- SiBiP (Cc): r2SCAN+rVV10 unit-cell volume 298.3 Å³, number of formula units Z 4